We ran DFT-r2SCAN on La2Ni2ZnGa3 (Cmmm, No. 65) and found that its average net Bader charge per La atom is 1.48 e, its average net Bader charge per Ni atom is -0.64 e, its average net Bader charge per Zn atom is -0.09 e and its average net Bader charge per Ga atom is -0.53 e.
We ran r2SCAN+rVV10 on Na3CrPu2Te6 (C2/m) and found that its average net Bader charge per Na atom is 0.85 e, its average net Bader charge per Cr atom is 1.09 e, its average net Bader charge per Pu atom is 1.59 e and its average net Bader charge per Te atom is -1.13 e.
We ran DFT-r2SCAN on Ca3Zn4Si2 (C2/m, No. 12) and found that its average net Bader charge per Ca atom is 1.39 e, its average net Bader charge per Zn atom is -0.45 e and its average net Bader charge per Si atom is -1.19 e.
We ran DFT-r2SCAN on V12Al3As (Pmmm, No. 47) and found that its average net Bader charge per V atom is 0.23 e, its average net Bader charge per Al atom is -0.41 e and its average net Bader charge per As atom is -1.51 e.
We ran DFT-r2SCAN on La3Mg2Au3In (Amm2, No. 38) and found that its average net Bader charge per La atom is 1.44 e, its average net Bader charge per Mg atom is 1.35 e, its average net Bader charge per Au atom is -2.20 e and its average net Bader charge per In atom is -0.41 e.
When Li2PbSnI6 (R3, No. 146) is calculated with r2SCAN+rVV10, the average net Bader charge per Li atom is 0.91 e, the average net Bader charge per Pb atom is 1.02 e, the average net Bader charge per Sn atom is 1.00 e and the average net Bader charge per I atom is -0.64 e.
We ran r2SCAN+rVV10 on CsYS4 (P4/nbm, No. 125) and found that its average net Bader charge per Cs atom is 0.81 e, its average net Bader charge per Y atom is 2.00 e and its average net Bader charge per S atom is -0.70 e.
We ran DFT-r2SCAN on YNiAs (P-6m2, No. 187) and found that its average net Bader charge per Y atom is 1.77 e, its average net Bader charge per Ni atom is -0.59 e and its average net Bader charge per As atom is -1.18 e.